First-principles data

[r²SCAN] CdLi2Sn (F-43m, #216): unit cell volume (Z = 4) = 309.8 Å³
[r²SCAN] AsBiCa2O6 (Cmc21, #36): unit cell volume = 587.6 Å³, number of formula units Z = 4
[r²SCAN] Cu5SbY (P4/mmm, #123) (remark: doubtful: it relaxed to a cell whose proportions differ from the given one's by over 8%): unit cell volume = 121.6 Å³, number of atoms in the cell = 7
[GGA-PBEsol] BiFeNaO6Ti (R3, #146) (remark: doubtful): unit cell volume (hexagonal axes) = 323.4 Å³, number of atoms in the cell = 30
[HSE06+D3] P2S3 (P21/c, #14): unit cell volume (20 atoms) = 480.0 Å³, volume per atom = 24.00 Å³
[r2SCAN+rVV10] O5RuW (P21, #4): unit cell volume (28 atoms) = 312.8 Å³
[r²SCAN] Fe2Nb2O7 (C2/m): unit cell volume (Z = 2) = 293.7 Å³
[rev-vdW-DF2] SeTe3W2 (Pm, #6): unit cell volume = 299.2 Å³, number of formula units Z = 2
[r²SCAN] Au2Sb (Fm-3m, #225): unit cell volume = 276.0 Å³, number of atoms in the cell = 12
[GGA-PBE] Pd3Pt2Y (P6/mmm, #191): unit cell volume (6 atoms) = 109.4 Å³, volume per atom = 18.23 Å³
[r²SCAN] BaCaO6ScTa (F-43m, #216): unit cell volume = 536.9 Å³, number of atoms in the cell = 40
[SevenNet-0 (machine-learned potential)] Nb12WO33 (C2): unit cell volume = 1338 Å³, number of formula units Z = 2
[r2SCAN+SOC] F6GeInLi (P312, #149): unit cell volume (9 atoms) = 136.3 Å³
[WC] Cd3HgSe4 (Pm-3m): unit cell volume = 179.8 Å³, number of formula units Z = 1, volume per atom = 22.47 Å³
[r²SCAN] IrNiP (Pnma, #62): unit cell volume = 152.9 Å³, number of formula units Z = 4, volume per atom = 12.74 Å³
[PET-OMat-S (machine-learned potential)] In5NAs3Sb (R3m): unit cell volume (hexagonal axes) = 841.5 Å³, number of formula units Z = 3, volume per atom = 28.05 Å³